Simulation summary

Formula  Space group  Method  Remark  Result
ScGaS3  P3m1  PBE+D3(BJ)  -  conventional cell volume 105.2 Å³; number of atoms in the cell 5; volume per atom 21.05 Å³
Ba₂V₄Te₃O₁₈  C2/c, no. 15  DFT-HSE06  -  unit cell volume (Z = 4) 1695 Å³
KSr₂SbO  P4/mmm, no. 123  DFT-PBEsol  -  unit cell volume 130.4 Å³; number of atoms in the cell 5; volume per atom 26.08 Å³
Li₂MoSe₄  Fd-3m, no. 227  PET-OMAD-S (machine-learned potential)  -  unit-cell volume 1266 Å³; number of formula units Z 8
Sr₂LiAg₃Al₂Se₈  P2, no. 3  SevenNet-0 (machine-learned potential)  doubtful: it relaxed to a cell whose proportions differ from the given one's by over 8%  unit cell volume 415.6 Å³; number of formula units Z 1
Sn₃S  R-3c, no. 167  MS1  -  unit cell volume (hexagonal axes, Z = 6) 616.5 Å³
Mn(OH)F  Pmn2₁, no. 31  r²SCAN+U  -  unit cell volume (8 atoms) 81.36 Å³; volume per atom 10.17 Å³
fcc Ca  -  DFT-PBEsol  -  unit cell volume (4 atoms) 162.3 Å³
YHfGa₆  P4/mmm, no. 123  DFT-r2SCAN  -  cell volume V 143.3 Å³; number of formula units Z 1
CeFeCoGe2  I-4m2  DFT-PBEsol  -  unit-cell volume 157.3 Å³; number of formula units Z 2; volume per atom 15.73 Å³
NbWGaC  Pm, no. 6  PET-MAD-S 1.6 (machine-learned potential)  -  cell volume (Z = 2) 109.7 Å³; volume per atom 13.71 Å³
ordered Cd₀.₅Hg₀.₅S  I-42d, no. 122  DFT-PBEsol  -  unit cell volume (16 atoms) 400.3 Å³; volume per atom 25.02 Å³
Sb₂Te₃  P-3m1, no. 164  r²SCAN+rVV10  -  volume of the conventional unit cell 166.9 Å³; number of atoms in the cell 5
AuGaC₂O₆  R-3, no. 148  DFT-PBE  -  unit-cell volume (hexagonal axes) 342.6 Å³; number of formula units Z 3
Ba₂SiO₄  Fddd, no. 70  r²SCAN+D3(BJ)-ATM  -  unit-cell volume 969.9 Å³; number of atoms in the cell 56
Cd₄S₂SeTe  P3m1, no. 156  MACE-MPA-0 (machine-learned potential)  -  unit cell volume 238.7 Å³; number of formula units Z 1